Simulation summary

BaFeSi4O10 in P4/ncc | DFT-r2SCAN | cell volume (Z = 4) 919.7 Å³
LiH3O2 in C2/m | r²SCAN+D3(BJ) | cell volume (Z = 4) 171.4 Å³